DFT results

Formula, Symmetry, System, Theory, Transition level above valence band (0/-1) [eV], Transition level below conduction band (0/-1) [eV]
CdGaSbS, R3m, C substituting for Sb (C_Sb), r2SCAN+rVV10 with HSE06 band edges, 0.03, 0.88